[PBEsol] SrEuSi3Ge (space group Imm2): cell volume V (Z = 2) = 258.3 Å³, volume per atom = 21.52 Å³
[HSE06] FeSnSi (space group I4/mmm) (remark: doubtful): unit cell volume (12 atoms) = 204.0 Å³
[LDA] Au2Ga2S3Se (space group C2): volume of the conventional unit cell (16 atoms) = 331.1 Å³
[r²SCAN+rVV10] LaTcOsGe2 (space group I-4m2): volume of the conventional unit cell (Z = 2) = 188.8 Å³
[r²SCAN] defect chalcopyrite HgGa2S4 (space group I-4): unit cell volume (14 atoms) = 320.2 Å³
[r²SCAN] SrCoIrGe2 (space group F222): volume of the conventional unit cell = 367.1 Å³, number of atoms in the cell = 20, volume per atom = 18.36 Å³
[MS-PBEl] Ni2CuAl2 (space group P3m1): volume of the unit cell (Z = 1) = 65.49 Å³
[LDA] CsRbO (space group F-43m): unit cell volume (12 atoms) = 304.0 Å³
[r²SCAN] CsNbO2F2 (space group P31m): cell volume (18 atoms) = 328.3 Å³, volume per atom = 18.24 Å³
[r²SCAN+rVV10] AsTeS3 (space group P2_1/c): volume of the conventional unit cell = 529.6 Å³, number of atoms in the cell = 20, volume per atom = 26.48 Å³
[r²SCAN+rVV10] HfO2 (space group P-3m1): unit cell volume (3 atoms) = 40.57 Å³
[PET-OMat-S (machine-learned potential)] Fe3PtCo4 (space group P4/mmm): cell volume V = 95.85 Å³, number of formula units Z = 1
[PET-OMat-S (machine-learned potential)] CaC2-type BaO2: cell volume V (Z = 2) = 103.6 Å³
[HISS] NiCo2Ir2ZnGa2 (space group P4mm) (remark: doubtful): unit cell volume = 103.1 Å³, number of atoms in the cell = 8, volume per atom = 12.89 Å³
[PBEsol] Na2FeO3 (space group Cmc21): volume of the conventional unit cell (24 atoms) = 335.5 Å³
[r²SCAN] Cu4ZrTi2O8 (space group P2/m): cell volume V (Z = 1) = 189.3 Å³, volume per atom = 12.62 Å³
[r²SCAN] Ga3AlO6 (space group Cmc2_1): unit cell volume = 419.1 Å³, number of formula units Z = 4, volume per atom = 10.48 Å³
[r²SCAN] FeAl2S4 (space group Fd-3m): unit cell volume = 1007 Å³, number of atoms in the cell = 56
[r²SCAN+rVV10] Na6ICl5 (space group C2/m): volume of the conventional unit cell = 563.8 Å³, number of atoms in the cell = 24
[r²SCAN] Ta2Nb2W4BC3 (space group Cm): unit-cell volume (24 atoms) = 318.3 Å³, volume per atom = 13.26 Å³
[MACE-MPA-0 (machine-learned potential)] GeO2 (space group Fddd): cell volume V = 811.1 Å³, number of formula units Z = 16
[PET-OMAD-S (machine-learned potential)] Sn3Si2C3 (space group Amm2): conventional cell volume = 281.4 Å³, number of atoms in the cell = 16
[PBEsol] WTiRu2O8 (space group P2/m): cell volume V (12 atoms) = 127.1 Å³
[r²SCAN] Pb2OSe (space group Pnma): volume of the conventional unit cell = 405.8 Å³, number of atoms in the cell = 16